{"compound": "FeCo2", "space_group": "P4/mmm", "method": "r2SCAN", "G [GPa]": 115, "E [GPa]": 289}
{"compound": "sodium hexafluoroantimonate(V) (NaSbF₆)", "space_group": "Fm-3m", "system": "free carriers (electrons)", "method": "HSE06+SOC", "peak τ-scaled power factor σS²/τ at 300 K [×10¹⁰ W/(m K² s)]": 3.7, "peak τ-scaled power factor σS²/τ at 600 K [×10¹⁰ W/(m K² s)]": 10, "peak τ-scaled power factor σS²/τ at 900 K [×10¹⁰ W/(m K² s)]": 17}
{"compound": "thortveitite-type indium germanate", "space_group": "C2/m", "system": "-3.6% biaxial strain in (100), no Poisson relaxation", "method": "r2SCAN", "theoretical direct gap Eg,dir [eV]": 3.136, "observed": "unstrained In2Ge2O7 (C2/m): band gap = 4.43 eV"}
{"compound": "Na₃LiSr₂O₄ (sodium lithium strontium oxide)", "space_group": "Cm", "system": "(100) in-plane biaxial strain of +1%", "method": "PBEsol", "lowest optical-branch frequency at the BZ center (negative for an imaginary mode) [1/cm]": 92.04, "average ε∞": 3.430, "isotropically averaged refractive index n(λ → ∞)": 1.852}
{"compound": "CuSbTeO6", "space_group": "P-31c", "method": "PBEsol+U", "maximum polar-mode LO frequency ωLO [1/cm]": 657}
{"compound": "V₃Mo₃Sb₂ (vanadium molybdenum antimonide)", "space_group": "R32", "method": "r2SCAN", "formation energy [eV per atom]": -0.16}
{"compound": "C₁₂H₈CuIN₄", "space_group": "P-1", "method": "r2SCAN+rVV10", "energy above the convex hull [meV atom⁻¹]": 280, "E_coh [eV per atom]": 5.15, "crystal density [g/cm^3]": 2.15, "SOC-corrected formation energy [eV per atom]": 0.082}
{"compound": "Ti₄PdN₂ (titanium palladium nitride)", "space_group": "Cmcm", "method": "r2SCAN", "mean atomic volume [Å3/atom]": 12.4}
{"compound": "LiCd₂AlSe₄ (lithium cadmium aluminum selenide)", "space_group": "I-4", "system": "under 2 GPa pressure", "method": "r2SCAN", "remark": "without LO-TO splitting", "highest Γ-point phonon frequency [1/cm]": 395}
{"compound": "ScV₂ intermetallic", "space_group": "I4/mmm", "method": "r2SCAN", "imaginary part of the interband dielectric function at 0.5 eV": 33, "imaginary part of the interband dielectric function at 0.75 eV": 24, "imaginary part of the interband dielectric function at 1 eV": 25, "imaginary part of the interband dielectric function at 1.25 eV": 20, "imaginary part of the interband dielectric function at 1.5 eV": 19, "imaginary part of the interband dielectric function at 2 eV": 25}
{"compound": "BaPdCu₅P₂ (barium palladium copper phosphide)", "space_group": "P4/mmm", "method": "r2SCAN", "plasma energy ħω_p [eV]": 3.64, "Fermi velocity vF (rms) [×10⁵ m/s]": 4.63, "λ × ρ0 [×10⁻¹⁶ Ω m²]": 20.1, "smallest principal plasma frequency [eV]": 2.26, "largest intraband plasma frequency [eV]": 4.16, "resistivity × MFP along the best axis [×10⁻¹⁶ Ω m²]": 15.6}
{"compound": "Sc₆WTe₂ (scandium tungsten telluride)", "space_group": "P-62m", "method": "r2SCAN", "C11 [GPa]": 119, "C12 [GPa]": 53.6, "C13 [GPa]": 44.6, "C33 [GPa]": 91.9, "C44 [GPa]": 54.1}
{"compound": "InAl₂Ge₂ (indium aluminum germanide)", "space_group": "P-3m1", "method": "r2SCAN", "unscreened Drude plasma frequency ħω_p [eV]": 4.93, "minimum unscreened plasma energy over polarizations [eV]": 4.87, "lowest bulk plasmon energy [eV]": 14.28, "solar absorptance at zero transmittance [%]": 41, "luminous transmittance T_lum for a 10 nm thin film [%]": 10, "width of the energy range where the principal components of Re ε differ in sign [eV]": 0.00}
{"compound": "Nb3S5", "space_group": "P1", "method": "HSE06+SOC", "electrical conductivity per relaxation time σ/τ of the undoped material in its most conductive direction at 300 K [×10¹⁸ per Ω m s]": 4.5, "electrical conductivity per relaxation time σ/τ of the undoped material in its most conductive direction at 600 K [×10¹⁸ per Ω m s]": 9.1, "electrical conductivity per relaxation time σ/τ of the undoped material in its most conductive direction at 900 K [×10¹⁸ per Ω m s]": 15, "undoped σ/τ along the second-best conducting axis at 300 K [×10¹⁸ per Ω m s]": 3.3, "undoped σ/τ along the second-best conducting axis at 600 K [×10¹⁸ per Ω m s]": 6.5, "undoped σ/τ along the second-best conducting axis at 900 K [×10¹⁸ per Ω m s]": 9.8}
{"compound": "Na3Dy2(BO3)3", "space_group": "Amm2", "method": "r2SCAN", "remark": "4f levels left out", "theoretical band gap Eg [eV]": 4.61}
{"compound": "Mg₂Ni₂In₃ intermetallic", "space_group": "C2/m", "method": "r2SCAN", "remark": "metallic, and in good metals electrons carry most of the heat", "bulk modulus divided by modulus of rigidity": 2.41, "vl [km/s]": 4.34, "transverse wave speed cT [km/s]": 2.25, "average acoustic velocity [km/s]": 2.51, "Debye characteristic temperature [K]": 282, "lower limit of lattice thermal conductivity [W m⁻¹ K⁻¹]": 0.70}
{"compound": "Pd₂AgAu intermetallic", "space_group": "I4/mmm", "method": "r2SCAN", "Vzz at the Pd nucleus [×10²¹ V/m²]": -2.41, "EFG asymmetry parameter η at the Pd site": 0.00, "magnitude of e²qQ/h at the Pd site [MHz]": 38.4, "highest-frequency Pd NQR line [MHz]": 11.5, "EFG asymmetry parameter η at the Ag site": 0.00}
{"compound": "CrTiLiNaSe₄", "space_group": "P2", "system": "superlattice period 2 + 2", "method": "PBEsol+SOC", "theoretical band gap Eg [eV]": 0.00}
{"compound": "YNbRh₂Sb₂ (yttrium niobium rhodium antimonide)", "space_group": "Pmn2₁", "method": "HSE06", "theoretical direct band gap [eV]": 1.40, "theoretical band gap including spin-orbit coupling [eV]": 1.07, "theoretical Eg^dir (with SOC) [eV]": 1.38}
{"compound": "Ba₅Hg intermetallic", "space_group": "C2/m", "method": "r2SCAN+D3(BJ)", "formation energy [eV per atom]": -0.18}
{"compound": "AuAsP₂O₈", "space_group": "C2/m", "method": "r2SCAN", "Au 5d PDOS per atom integrated over occupied states": 9.6, "occupied Au 5d band centre relative to the VBM [eV]": -0.78, "As 4s PDOS per atom integrated over occupied states": 0.6, "occupied As 4s band centre relative to the VBM [eV]": -13.43, "As 4p PDOS per atom integrated over occupied states": 1.2, "occupied As 4p band centre relative to the VBM [eV]": -9.58}
{"compound": "Ba₃TiMo₂O₉ (barium titanium molybdenum oxide)", "space_group": "C2", "method": "r2SCAN+U and PBEsol+U", "optical permittivity ε_opt": 7.91, "ε_ion": 29.2, "refraction index": 2.81, "optical birefringence": 0.398, "reflectance in the transparent region below the gap": 0.226, "electronic polarizability αe [Å³ per formula unit]": 33.3}
{"compound": "KLiSnS₂ (potassium lithium tin sulfide)", "space_group": "C2/m", "system": "under 4 GPa pressure", "method": "HSE06", "lowest optical-branch frequency at the BZ center (negative for an imaginary mode) [1/cm]": 27.45}
{"compound": "CaLaNiFeO6", "space_group": "Pc", "method": "r2SCAN+U", "nearest-neighbour bond length d(Fe–O) [Å]": 1.89, "nearest-neighbour bond length d(Ni–O) [Å]": 1.98, "nearest-neighbour bond length d(Ca–O) [Å]": 2.37, "nearest-neighbour bond length d(La–O) [Å]": 2.42}
{"compound": "Y₅Os₄Si₁₄ (yttrium osmium silicide)", "space_group": "P2₁/c", "method": "r2SCAN", "plasma energy ħω_p [eV]": 1.59, "Fermi velocity vF (rms) [×10⁵ m/s]": 2.28, "λ × ρ0 [×10⁻¹⁶ Ω m²]": 50.2, "smallest principal plasma frequency [eV]": 1.19, "largest intraband plasma frequency [eV]": 2.06, "resistivity × MFP along the best axis [×10⁻¹⁶ Ω m²]": 35.6}
{"compound": "Ti₄GaSi₇ (titanium gallium silicide)", "space_group": "I-4m2", "method": "r2SCAN", "G [GPa]": 115, "E [GPa]": 269, "Poisson's ratio": 0.17, "crystal density [g/cm^3]": 4.41, "bulk modulus [GPa]": 133, "AU": 0.24}
{"compound": "C22H29BO4", "space_group": "P1", "method": "r2SCAN+rVV10", "energy above the convex hull [meV atom⁻¹]": 133, "E_coh [eV per atom]": 4.82, "crystal density [g/cm^3]": 1.25}
{"compound": "InAlSb₂ (indium aluminum antimonide)", "space_group": "R3m", "method": "PET-MAD-S 1.6 (machine-learned potential)", "lowest optical-branch frequency at the BZ center (negative for an imaginary mode) [1/cm]": 31.57}
{"compound": "MnAgSbCl₆", "space_group": "P-31c", "method": "r2SCAN+U+rVV10", "net magnetization [μ_B/atom]": 0.00}
{"compound": "Ba₃Sc₄O₉ (barium scandium oxide)", "space_group": "R-3", "system": "(01-12) slab, terminated by half a layer of BaO, with O beneath, from the bulk band edges", "method": "r2SCAN", "surface electron affinity (EA) [eV]": 0.28}
{"compound": "HfZrN2", "space_group": "Pmmn", "system": "Na substituting for Hf, 1 in 8", "method": "PBEsol", "electronic density of states near the Fermi level (within about 0.4 eV) [states/eV per atom]": 0.255}
{"compound": "Hf₃CoGe₂ (hafnium cobalt germanide)", "space_group": "Pnma", "system": "(100) slab, d_slab = 15.8 Å", "method": "LDA", "electronic density of states near the Fermi level (within about 0.2 eV) [states/eV per atom]": 0.729}